Calculated properties

monoclinic Gd1 Li4 O6 Sb1 (space group C2) | HSE06 | calculated minimum vertical gap between the valence and conduction bands 5.02 eV | bandgap calculated with spin–orbit coupling (SOC) 4.88 eV
LaMgCuP2 (space group P3m1) | HSE06 | calculated minimum vertical gap between the valence and conduction bands 1.82 eV | bandgap calculated with spin–orbit coupling (SOC) 1.03 eV